ordered W0.1Mo0.9(110) (P4/mmm, no. 123), 8.9 Å film by SG4 (remark: doubtful) => average DOS within approximately ±0.2 eV of the Fermi level 0.945 states/eV per atom
L12-ordered Au3Cu, -2% biaxial strain in the (110) plane by DFT (PBEsol) (remark: doubtful) => average DOS within approximately ±0.2 eV of the Fermi level 0.289 states/eV per atom, mean Fermi velocity ⟨vF⟩ 8.640 10⁵ m/s
TiPtTe4 (P-3m1, no. 164) by r²SCAN+D3(BJ) => average DOS within approximately ±0.2 eV of the Fermi level 0.408 states/eV per atom
Mo2SnB (R3m, no. 160) by DFT (PBEsol) => average DOS within approximately ±0.2 eV of the Fermi level 0.651 states/eV per atom, mean Fermi velocity ⟨vF⟩ 3.859 10⁵ m/s
Ti8Ni (I4/mmm, no. 139) by BLYP => average DOS within approximately ±0.2 eV of the Fermi level 1.847 states/eV per atom
Y2Co5P2 (P4/mmm, no. 123), -3% biaxial strain in the (001) plane by MGGAC => average DOS within approximately ±0.2 eV of the Fermi level 0.484 states/eV per atom
CdAsP (C2), at 2 GPa by r2SCAN meta-GGA => average DOS within approximately ±0.2 eV of the Fermi level 0.295 states/eV per atom
YFe2Ga2C (P4/mmm, no. 123) by rSCAN => average DOS within approximately ±0.2 eV of the Fermi level 0.509 states/eV per atom